Task: estimate the r2SCAN+rVV10 result for rock-salt MgSe (100).
Answer: surface semilocal electron affinity 2.88 eV and surface semilocal ionisation energy 5.42 eV

Q: What does r2SCAN+rVV10 give for CdCu₂GeSe₂Te₂ (100) (C2)?
A: The surface semilocal electron affinity is 4.36 eV and the surface semilocal ionisation energy is 4.69 eV.